Calculated properties

r2SCAN+rVV10 run on Cu(111) coating on HfO2(110) (polar orthorhombic hafnia structure) (remark: this method failed a lab check: a work of adhesion's change between two substrates) finished: W_sep = 1.30 J m⁻², min(W_sep, 2γ_metal) = 1.30 J m⁻², contact angle θ = 107 degrees
r2SCAN+rVV10 run on LiB3O5(100) (Pna21) on a Gd2O3(110) (Ia-3) substrate finished: W_sep = 1.67 J m⁻², shortest film–substrate distance = 1.41 angstrom, dipole-induced potential shift at the interface = 1.48 eV
r2SCAN+rVV10 run on V3Sb(110) (Pm-3n) on a NiAl(110) (Pm-3m) substrate finished: W_sep = 4.26 J m⁻², shortest film–substrate distance = 2.50 angstrom, Φ(V3Sb) − Φ(NiAl) = -1.06 eV
r2SCAN+rVV10 run on ThS2(001) (Pnma) on an Ag2ZnSnS4(110) (I-42m) substrate finished: W_sep = 0.828 J m⁻², shortest film–substrate distance = 2.36 angstrom, dipole-induced potential shift at the interface = -0.921 eV